La3TiBi5 [P63/mcm], (0001) surface, ending in Bi (out of TiBi2) over La3Bi3 by r²SCAN+rVV10 → work function 4.00 eV
C15 LuRh$_{2}$ [Fd$\bar{3}$m] by HSE06+D3 → formation energy per atom -0.87 eV per atom
Ag2BeSiTe4 [I-4] by r²SCAN+rVV10 → C11 73.7 GPa, C12 42.8 GPa, C13 44.8 GPa, C33 63.3 GPa, C44 25.8 GPa, C66 27.9 GPa
rhombohedral Rb$_{2}$Pd$_{2}$Hg [R$\bar{3}$m] by r²SCAN+rVV10 → width of the photon-energy range with hyperbolic dispersion 0.10 eV, absorptive part ε$_{2}$ of the interband dielectric function averaged from 800 to 2500 nm 8.7
monoclinic SrCa$_{2}$ZnF$_{8}$ [P2/m] by r²SCAN shifted to the HSE06 gap → direct-transition absorption onset at α = 1 × 10⁴ cm⁻¹ 8.37 eV, calculated absorption onset relative to the band gap 0.62 eV, direct-transition absorption onset at α = 10 × 10⁴ cm⁻¹ 8.83 eV, optical absorption coefficient for vertical transitions at a wavelength of 589 nm 0.00 per μm, ideal solar cell efficiency η (thickness L = 0.5 μm, direct absorption) 0.0 %
orthorhombic Y$_{4}$PtTe$_{3}$ [Cmmm] by r²SCAN+rVV10 → DOS(E$_{F}$) 0.53 per eV per atom
rhombohedral Li$_{3}$CaCuTe$_{3}$ [R3m] by r²SCAN+rVV10 → calculated electronic band gap 1.78 eV
orthorhombic MoTc$_{2}$B [Cmcm], (131) surface plane by r²SCAN → work function 4.52 eV
hexagonal SrRuO$_{3}$ [P6$_{3}$mc], under 15 GPa pressure by r²SCAN+rVV10+SOC → density of states within about 0.2 eV of the Fermi energy 0.647 states/eV per atom
Hg2Mg5S4Se3 [R3m], +1.5% biaxial strain in the (11-20) plane by r²SCAN → volume 25.5 Å³ per atom
malayaite (CaSnSiO$_{5}$) by r²SCAN → volumetric mass density 4.52 g/cm3, decomposition energy (negative if stable) -3 meV/atom, cohesive energy 5.75 eV per atom; vs measured: density = 4.3 g/cm³ (malayaite)
Hg2In2S [R-3m], (11-26) surface by r²SCAN+rVV10 → work function 4.04 eV